Simulation summary

| crystal | space group | case | theory | remark | result | measured |
|---|---|---|---|---|---|---|
| amorphous 56SnO₂-32ZnO-12SiO₂ (mol%) | - | - | r2SCAN | a learned potential made the glass | static dielectric constant 13.626 | - |
| DyRhH₂ (dysprosium rhodium hydride) | P4/mmm | - | r2SCAN | - | V/N 11.4 Å3/atom | - |
| MnP2O6 | C2/c | - | r2SCAN+U | - | root mean square displacement (RMSD) of Mn along the crystallographic a axis at 298 K 0.082 angstrom; r.m.s. amplitude of vibration of manganese parallel to the b axis at 298 K 0.090 angstrom; u_rms of Mn along c at 298 K 0.095 angstrom; root mean square displacement (RMSD) of P along the crystallographic a axis at 298 K 0.075 angstrom; r.m.s. amplitude of vibration of phosphorus parallel to the b axis at 298 K 0.090 angstrom; u_rms of P along c at 298 K 0.070 angstrom | - |
| Cm₂CBr₂ | P-3m1 | - | r2SCAN+rVV10 | - | V/N 24.9 Å3/atom | - |
| Ta₂Ni₃Ru₃ intermetallic | Pmmm | - | r2SCAN | - | magnetization M 0.05 Bohr magnetons per atom | - |
| ordered Mg₀.₇₅Zn₀.₂₅O | Pm-3m | absolute temperature 300 K | r2SCAN | - | percentage ratio of third-order to harmonic forces under classical thermal sampling 13; four-phonon share of heat-carrying phonon scattering in per cent 10; percentage of lattice thermal conductivity from wave-like tunnelling 3 | - |
| kyanite (Al₂SiO₅) | P-1 | (010)-oriented surface, outermost layer Al₂O₄, subsurface AlSi₂O₄, from the bulk band edges | r2SCAN | - | E_vac − E_CBM 0.84 eV | - |
| Sc₃ZnAl₃Si₂ (scandium zinc aluminum silicide) | P-62m | - | r2SCAN | - | Bader volume averaged over Sc sites 11.6 Å^3; Bader volume averaged over Zn sites 23.9 Å^3; Bader volume averaged over Al sites 12.3 Å^3; Bader volume averaged over Si sites 29.3 Å^3 | - |
| InGaAs2 | Cm | - | HSE06 | - | theoretical direct band gap 0.664 eV | Ga0.5In0.5As (alloy, F-43m): band gap 0.72 eV (polycrystal, 300 K, direct, n = 5e16 to 2.5e18 cm-3, photoconductivity) |
| CrPd9Ag2 | P4/mmm | spins alternating (100) planes | r2SCAN | doubtful | magnetization M 0.00 Bohr magnetons per atom | - |
| AgPtTeO₆ | C2/c | absolute temperature 300 K | r2SCAN | - | lattice component of thermal conductivity (κl) 9.4 W m-1 K-1; lattice thermal conductivity κl in the absence of isotopic disorder 9.5 W m-1 K-1; lattice thermal conductivity at a grain size of 100 nm 6.1 W m-1 K-1; lattice thermal diffusivity αL 3.8 mm²/s; CV/V 2.47 MJ/(m³ K); heat-capacity-weighted relative anharmonic linewidth (% of phonon frequency) 0.94 | - |
| LuThPt₂ intermetallic | Amm2 | - | r2SCAN | - | Bader volume averaged over Lu sites 14.9 Å^3; Bader volume averaged over Th sites 21.4 Å^3; Bader volume averaged over Pt sites 27.2 Å^3 | - |